Simulation summary

According to DFT (LDA), rhombohedral InAlS₃ (R32, #155) has a cell volume V (hexagonal axes) of 572.5 Å³ and a number of formula units Z of 6.
According to DFT-PBE, monoclinic Sc₃GaN₄ (Pm, #6) has a unit cell volume of 104.7 Å³, a number of atoms in the cell of 8 and a volume per atom of 13.09 Å³.
According to r2SCAN+rVV10, tetragonal Sn₂GeSi (P4̄m2, #115) has a volume of the conventional unit cell of 111.1 Å³ and a number of formula units Z of 1.
According to DFT-PBEsol, BaAuAl2Ge (I4mm) has a cell volume of 218.0 Å³, a number of formula units Z of 2 and a volume per atom of 21.80 Å³.
According to DFT-HSE06, Rb2Li4Br5Cl (C2) has a unit cell volume (24 atoms) of 651.8 Å³ and a volume per atom of 27.16 Å³.
At the r2SCAN-L level, BaMgO2 (P4/nmm) shows a unit-cell volume (8 atoms) of 120.1 Å³ and a volume per atom of 15.01 Å³.
At the DFT-PBE level, Cd2ZnS2Se (Imm2) shows a unit-cell volume (Z = 2) of 302.2 Å³.
At the DFT (LDA) level, hexagonal NbTe₂ (P6₃/mmc, #194) shows a volume of the conventional unit cell of 145.7 Å³, a number of formula units Z of 2 and a volume per atom of 24.29 Å³.
At the DFT-r2SCAN level, monoclinic Sc₂Hf₃N₄ (C2/m, #12) shows a unit cell volume (18 atoms) of 230.9 Å³.
At the PET-OMat-S (machine-learned potential) level, cubic In₃S₄ (P4̄3m, #215) shows a volume of the unit cell (7 atoms) of 202.1 Å³.
At the DFT-r2SCAN level, Co2PtNiAl2 (P4mm) shows a volume of the conventional unit cell of 72.15 Å³ and a number of formula units Z of 1.
At the PET-MAD-S 1.6 (machine-learned potential) level, pyrochlore Pb2Ta2O7 (Fd-3m) shows a unit-cell volume (Z = 8) of 1233 Å³ and a volume per atom of 14.01 Å³.